Calculated properties

## monoclinic GaSbSe [P2/m, No. 10]
r2SCAN+rVV10 results
volume of the unit cell: 325.6 Å³
number of atoms in the cell: 12